In2O3 [Pbcn] (-1.5% biaxial strain in the (010) plane) was studied in DFT (PBEsol), where its energy difference ΔE with respect to the unstrained lattice equals 5.021 meV atom⁻¹ and its average in-plane stress (σxx + σyy)/2 (tensile > 0) equals -4.423 GPa.

Within HSE06 hybrid DFT, SnSi6C [P-42m] (under biaxial strain of +2.4% in the (001) plane, other dimensions fixed) is found to have an energy difference ΔE with respect to the unstrained lattice of 15.28 meV atom⁻¹ and an average in-plane stress (σxx + σyy)/2 (tensile > 0) of 5.265 GPa.

Ag2ZnSnSTe3 [Cm] ((001) in-plane biaxial strain of -2%) was studied in r2SCAN meta-GGA, where its energy difference ΔE with respect to the unstrained lattice equals 3.740 meV atom⁻¹ and its average in-plane stress (σxx + σyy)/2 (tensile > 0) equals -1.014 GPa.

Within r²SCAN+D3(BJ), MgBi2Te4 [R-3m] (+3.6% shear strain between [0001] and [1-100]) is found to have an energy difference ΔE with respect to the unstrained lattice of 2.800 meV atom⁻¹ and a shear stress σs of 0.792 GPa.